Simulation summary

compound & symmetry & functional & remark & result \\
\hline
RbLaF$_{4}$ & Pnma, no. 62 & hybrid DFT (HSE06) & - & calculated smallest direct band-gap energy E$_{g}$,dir 9.12 eV; ρ$_{calc}$ 4.89 g/cm3; energy above the lowest-energy combination of other phases -18 meV per atom \\
tetragonal rubidium hexaiodotellurate & - & hybrid DFT (HSE06) & - & calculated smallest direct band-gap energy E$_{g}$,dir 2.32 eV \\
K$_{8}$Ge$_{3}$V$_{13}$O$_{40}$ & P1, no. 1 & r2SCAN+U & - & calculated smallest direct band-gap energy E$_{g}$,dir 1.26 eV \\
Pr$_{2}$NiCoO$_{6}$ & R-3, no. 148 & DFT (r2SCAN) & 4f levels left out & calculated smallest direct band-gap energy E$_{g}$,dir 0.92 eV \\